* Cd$_{2}$MgCaO$_{4}$ in Cmmm, no. 65: MACE-MPA-0 (machine-learned potential) polycrystalline shear wave velocity 3.259 km s⁻¹, Debye temperature Θ$_{D}$ from the average sound velocity 463.3 K
* BiLaCa$_{2}$O$_{6}$ in R$\bar{3}$, no. 148: r2SCAN (remark: without LO-TO splitting) ω$_{max}$(Γ) 621 cm⁻¹